r2SCAN predicts that Zr4GaP (space group No. 124) has a formation energy of -0.87 eV per atom. r2SCAN predicts that Ca2Pd3Ge (space group No. 166) has a formation energy of -0.81 eV per atom. r2SCAN gives Fe3Co2In3 (space group No. 160) a formation energy of 0.23 eV per atom. PBEsol predicts that Li2CuAgO4 (space group No. 25) has a formation energy of -0.83 eV per atom. r2SCAN+rVV10 gives Y5PSe5 (space group No. 12) a formation energy of -2.15 eV per atom. r2SCAN predicts that Mg3Pt3Al (space group No. 65) has a formation energy of -0.84 eV per atom. OFR2 predicts that MoCoGe (space group Pnma) (remark: doubtful: it includes the strain energy of another functional's geometry) has a formation energy of -0.14 eV per atom. r2SCAN predicts that Au7Al5 (space group No. 12) has a formation energy of -0.31 eV per atom. r2SCAN predicts that Zr2CP (space group R-3m) has a formation energy of -1.23 eV per atom. r2SCAN gives ScCu8 (space group No. 139) a formation energy of -0.02 eV per atom. PET-OMat-S (machine-learned potential) predicts that Au2CuSiTe4 (space group I-4) has a formation energy of -0.08 eV per atom. PBEsol gives Zr4N2TeSe (space group No. 187) a formation energy of -1.48 eV per atom. r2SCAN gives HfZn2 (space group No. 194) a formation energy of -0.29 eV per atom. MACE-MPA-0 (machine-learned potential) gives SrAlInSnO6 (space group No. 146) a formation energy of -2.33 eV per atom. PBEsol predicts that zinc blende BAs has a formation energy of -0.03 eV per atom. r2SCAN gives Au3Ge2Sb2 (space group P-1) a formation energy of 0.08 eV per atom. mBEEF predicts that Ag2PbSeTe2 (space group No. 36) has a formation energy of -0.16 eV per atom. r2SCAN gives Ta4ZnSi (space group No. 124) a formation energy of -0.34 eV per atom. r2SCAN predicts that chalcopyrite ZnGeAs2 has a formation energy of -0.23 eV per atom. When it is measured, the formation enthalpy is -73.2 kJ/mol. r2SCAN+U gives Fe5Ru3O15 (space group No. 182) a formation energy of -1.41 eV per atom. LDA predicts that SrLaCu4Si4 (space group No. 65) has a formation energy of -0.53 eV per atom. r2SCAN predicts that SrHo2CuO5 (space group No. 62) has a formation energy of -3.03 eV per atom. r2SCAN predicts that Sc5TiCu6 (space group No. 71) has a formation energy of -0.22 eV per atom. rev-vdW-DF2 predicts that Al2B3N3Sb2 (space group No. 160) has a formation energy of -0.05 eV per atom. r2SCAN predicts that TaVC (space group No. 8) has a formation energy of -0.58 eV per atom. r2SCAN predicts that Mg2TiO4 (space group Pnma) has a formation energy of -3.10 eV per atom. Measurements on Mg2TiO4 (Fd-3m) find a formation enthalpy of -2164 kJ/mol (298 K). BEEF-vdW gives hexagonal La2O3 (space group P-3m1) a formation energy of -3.46 eV per atom. Experiment gives it a formation enthalpy of -1795 kJ/mol, or -3.7207 eV/atom. PBE gives corundum-type V2O3 (space group No. 167) a formation energy of -2.27 eV per atom. When it is measured, the formation enthalpy is -2.5276 eV/atom (298 K). AM05 gives PdPt6Sn4 (space group No. 156) (remark: doubtful: it includes the strain energy of another functional's geometry) a formation energy of -0.35 eV per atom. r2SCAN+rVV10 gives K2HgCdBr6 (space group No. 146) a formation energy of -1.24 eV per atom. r2SCAN predicts that Sr2TiIrO6 (space group Fm-3m) has a formation energy of -2.66 eV per atom. r2SCAN+rVV10 gives C22H28MnN6O10S2 (space group No. 2) a formation energy of -0.41 eV per atom.